Calculated properties

We ran r²SCAN on Nb$_{2}$YB$_{6}$ (P6/mmm) and found that its computed band-gap energy is 0.00 eV.

When gallium niobate (GaNbO$_{4}$) (F-43m) (in the unit cell of AlNbO$_{4}$) is calculated with PBEsol, the computed band-gap energy is 5.24 eV.